Simulation summary

Within PET-OMat, harmonic (on a structure that the potential relaxed and DFT didn't), CoCs2O3 (C2/m, No. 12) is found to have an upper edge divided by lower edge of the lowest-frequency gap in the phonon spectrum computed with a machine-learning force field (1 without a gap) of 1.21, a zero-point energy from a machine-learned potential of 39.8 meV per atom, a MLIP vibrational entropy S_vib at 298 K of 220.2 J/(mol K) and a MLIP harmonic C_V(298 K) of 131.4 J/(mol K).